First-principles data

crystal & space group & functional & remark & result \\
\hline
B4 V1 & Pnnm & r2SCAN meta-GGA & - & magnetic moment 0.00 μB/formula unit \\
Fe1 Mn2 Si12 & P-1 & DFT (PBE) & another spin order may be lower & net magnetic moment 1.77 μB per formula unit \\
O9 P3 Zn1 & Cc & r2SCAN meta-GGA & - & magnetic moment 1.00 μB/formula unit \\
C1 Hg2 Ti2 & P-3m1 & r2SCAN meta-GGA & - & magnetic moment 0.00 μB per formula unit \\